r2SCAN+rVV10 gives MnPtS4 (100) [#12] (terminated by 2 S, with MnPt beneath) a specific surface energy of 0.18 J m-2.
r2SCAN+rVV10 gives Li3YBr6 [#5] a CB effective mass me* at 4° from the a* direction of 1.4 m_0, an effective electron mass in the b direction of 1.5 m_0 and an electron effective mass in a direction tilted 4 degrees from the c axis of 1.6 m_0.
r²SCAN gives ordered Cs0.875Na0.125Si [#205] an electric field gradient (EFG) Vzz at sodium nuclei of -2.20 ×10²¹ V/m², a Na quadrupolar asymmetry parameter ηQ of 0.00, a Na quadrupolar coupling constant CQ (absolute value) of 5.54 MHz and a highest ν_NQR(Na) of 2.77 MHz.
r²SCAN gives Mn2CoNi [#123] an electric field gradient (EFG) Vzz at manganese nuclei of 0.01 ×10²¹ V/m², an electric field gradient (EFG) Vzz at cobalt nuclei of 1.99 ×10²¹ V/m², a Co quadrupolar asymmetry parameter ηQ of 0.00, a Co quadrupolar coupling constant CQ (absolute value) of 20.2 MHz, a highest ν_NQR(Co) of 4.34 MHz and an electric field gradient (EFG) Vzz at nickel nuclei of -2.40 ×10²¹ V/m².
r²SCAN predicts that L12 PtPd3 has a lattice constant a of 3.912 Å, a D_calc of 14.27 g cm⁻³ and a mean nearest-neighbour distance of 2.766 Å.
r2SCAN+rVV10 with HSE06 band edges gives Pt(111)/corundum-type Al2O3(11−20) an Ec − EF at the interface of 3.96 eV.
r²SCAN gives SrHfSi2O7 [C2] a NLO coefficient d_powder of 1.00 pm/V, a maximum SHG coefficient d for parallel pump and harmonic polarizations of 1.36 pm/V and a Miller's delta of 0.104 pm/V.
r2SCAN with HSE06 band edges predicts that a native N interstitial in MgGeN2 [#122] (in equilibrium with the competing phases the host would decompose into) (remark: further charges may be stable) has a defect formation energy E^f for a mid-gap Fermi level of 4.77 eV.